DFT results

With HSE06, we obtain for KBr2 [C2/m] a cell volume (Z = 4) of 509.3 Å³ and a volume per atom of 42.44 Å³.
With PBE, we obtain for Fe (elemental iron) [Fm-3m] (remark: doubtful) a cell volume (4 atoms) of 42.80 Å³ and a volume per atom of 10.70 Å³.
With r2SCAN, we obtain for rock-salt strontium monosulfide a cell volume of 220.7 Å³ and a number of atoms in the cell of 8.
Calculations on CrFeCo4Al2 [R-3m] with PBEsol yield a cell volume (hexagonal axes, Z = 3) of 268.2 Å³.
With HSE06, we obtain for AlRhMnNb [F-43m] a cell volume of 221.2 Å³ and a number of formula units Z of 4.
Calculations on Ga2Rh [I4/mcm] with PBEsol yield a cell volume (Z = 4) of 187.2 Å³.
Calculations on NaMg4 [Pbcm] with r2SCAN yield a cell volume (Z = 8) of 1021 Å³.
With MEAM (force field), we obtain for Fe5Mn2 [R-3m] a cell volume (hexagonal axes) of 251.3 Å³, a number of formula units Z of 3 and a volume per atom of 11.97 Å³.
With r2SCAN+U+rVV10, we obtain for V2O3F [Cc] a cell volume of 246.5 Å³ and a number of formula units Z of 4.
Calculations on RhY6Te2 [P-62m] with PBE yield a cell volume of 243.3 Å³ and a number of formula units Z of 1.
Calculations on cubic stannous telluride with PBE yield a cell volume of 261.6 Å³ and a number of atoms in the cell of 8.
Calculations on SnIn14Mg [Amm2] with r2SCAN yield a cell volume (32 atoms) of 830.4 Å³.
Calculations on ScKO2 [P63/mmc] with MACE-MPA-0 (machine-learned potential) yield a cell volume (Z = 2) of 113.2 Å³.
With PBEsol, we obtain for ordered Hf1.25Zr0.75O [Cm] a cell volume of 363.3 Å³ and a number of atoms in the cell of 24.
Calculations on GaBN2 [P-4m2] with PBEsol yield a cell volume of 33.46 Å³ and a number of atoms in the cell of 4.
With r2SCAN, we obtain for Ga3Sc5O12 [R3] a cell volume (hexagonal axes, 60 atoms) of 652.8 Å³.